SiSn (I-4) by HSE06 => unit cell volume 534.2 Å³, number of atoms in the cell 20